Calculated properties

Calculations on TiNb6Rh2 (#12) with DFT (r2SCAN) yield a bare Drude plasma energy of 4.14 eV, a smallest principal Drude plasma energy ħω_p of 3.87 eV, a position of the lowest plasmon resonance of 12.64 eV, a localized surface plasmon resonance quality factor −ε1/ε2 at 633 nm of 0.43, a solar energy absorption of an opaque layer of 31 % and a VLT (10 nm film) of 15 %.
With DFT (r2SCAN), we obtain for Pd7InAs2 (#139) a ρ × λ (worst axis) of 17.7 ×10⁻¹⁶ Ω m².
With r²SCAN + spin-orbit coupling, we obtain for holes in Ba3ZnNb2O9 (P-3m1) a peak relaxation-time-normalized power factor at 300 K of 46 ×10¹⁰ W/(m K² s), a peak relaxation-time-normalized power factor at 600 K of 82 ×10¹⁰ W/(m K² s) and a peak relaxation-time-normalized power factor at 900 K of 89 ×10¹⁰ W/(m K² s).
With DFT (r2SCAN), we obtain for the O 1s core level of spinel MnFe2O4 (Fd-3m) (reference: IrO2, in space group 136) an initial-state contribution to the binding energy shift of -1.41 eV.
Calculations on C substituting for B (10-fold site) in Mo5B3 (Fmmm) (1 in 12) with DFT-PBEsol yield a density of states N(E) averaged over approximately EF ± 0.4 eV of 0.528 states/eV per atom.
With DFT (r2SCAN), we obtain for Co8FeS8 (Fm-3m) an absorption cross section per unit volume of a small sphere in water from 400 to 700 nm of 11 μm²/μm³ and an absorption cross section per unit volume of a small sphere in water from 700 to 1350 nm of 4.3 μm²/μm³.
With DFT (r2SCAN), we obtain for CrRh4IrGa2 (#123) an ωp of 3.07 eV, a root-mean-square Fermi velocity of 3.08 ×10⁵ m/s, a figure of merit ρ0λ of 17.4 ×10⁻¹⁶ Ω m², a min. plasma freq. of 2.69 eV, a Drude plasma energy (maximum over directions) of 3.25 eV and a resistivity × MFP along the best axis of 15.5 ×10⁻¹⁶ Ω m².
With r²SCAN with HSE06 band edges, we obtain for Li_i in Nb2O5 (niobium pentoxide) (#1) (growth conditions giving the lowest defect formation energy) a formation energy in the +1 charge state with the Fermi level at the valence band maximum of -2.73 eV and a formation energy in the 0 charge state with the Fermi level at the valence band maximum of 0.31 eV.
With r²SCAN+rVV10, we obtain for CoTaTe2 (#14) an ε′(633 nm) of 8.8 and an imaginary part of the relative permittivity at 633 nm of 14.
Calculations on C2P4O4S4F4 (P2/c) with r²SCAN+rVV10 yield a S 3p PDOS per atom integrated over occupied states of 4.4, a S 3p-band center vs. VBM (occupied states) of -1.54 eV, a F 2p PDOS per atom integrated over occupied states of 5.1 and a F 2p-band center vs. VBM (occupied states) of -6.01 eV.
With DFT (r2SCAN), we obtain for jamesonite (Pb4FeSb6S14) a principal EFG component Vzz at the Fe site of 9.43 ×10²¹ V/m² and an EFG asymmetry parameter η at the Fe site of 0.20.
Calculations on MgRhIn (#131) with DFT (r2SCAN) yield a CIELAB lightness L* of 73, a CIELAB red-green coordinate a* of 5, a CIELAB b* of 12 and a C* of 13.
Calculations on Li2PdAl (#216) with DFT (r2SCAN) yield a λe-ph of 0.383 and an electronic mean free path at T = 300 K of 11.52 nm.
Calculations on Ba2O(SO4) (C2/m) with r²SCAN shifted to the HSE06 gap yield a long-wavelength refractive index of 1.71, an optical permittivity ε_opt of 2.93, a refractive index n (λ = 589 nm) of 1.73, a birefringence in the long-wavelength limit of 0.039, a birefringence at 589 nm of 0.043 and an Abbe number of 51.
Calculations on the a-HfSiO4–Al3Re interface with DFT (r2SCAN) (remark: a learned potential made the glass) yield a work function Φ of the detached electrode of 4.095 eV and an ideal work of separation with unrelaxed surfaces of 1.545 J/m2.
With r²SCAN+rVV10, we obtain for ordered LaTe0.2S0.8 (#71) a mean atoms-in-molecules (AIM) basin volume for La of 23.1 Å³, a mean atoms-in-molecules (AIM) basin volume for Te of 38.1 Å³ and a mean atoms-in-molecules (AIM) basin volume for S of 28.9 Å³.
With DFT (LDA), we obtain for Hg6S2Te3Se (#8) (keeping the Cd6S2Te3Se lattice) a calculated band gap of 0.00 eV.
With DFT (r2SCAN), we obtain for LiY(CN2)2 (Pbcn) a splitting of the top two valence bands of 0.00 eV.
Calculations on CaMg3Ag2 (#191) with DFT (r2SCAN) yield a ρ × λ (worst axis) of 16.4 ×10⁻¹⁶ Ω m².
With DFT (r2SCAN), we obtain for Cd5S3Se2 (R3m) a lowest zone-center optical phonon frequency (negative if imaginary) of 26.34 cm^-1, a directionally averaged lattice thermal conductivity κL at 300 K of 6.308 W/mK, a lattice thermal conductivity perpendicular to the c axis at 300 K of 6.810 W/mK and a Tr(κL)/3 at 300 K with zero isotopic mass variance of 6.477 W/mK.
Calculations on AuInPd2 (#123) with DFT (r2SCAN) yield a lowest zone-center optical phonon frequency (negative if imaginary) of 102.8 cm^-1.
With DFT (r2SCAN), we obtain for Hf4Ru7Si6 (#229) a nearest-neighbour bond length d(Ru–Si) of 2.49 angstrom and a nearest-neighbour bond length d(Hf–Ru) of 2.83 angstrom.
With optPBE-vdW, we obtain for In substituting for Ge (site 4 of 8) in SnGe8C (Cm) (1 in 24) (remark: doubtful: it includes the strain energy of another functional's geometry) a substitution energy E_sub of 0.70 eV.
With r²SCAN+rVV10, we obtain for BaNpO4 (#57) an average volume per atom of 15.7 Å^3/atom.